r2SCAN with the gap of HSE06, with independent particles gives α-MnMoO4-type VCrO4 a film extinction coefficient at 365 nm of 0.00 and a refractive index n of the film at 365 nm of 2.66.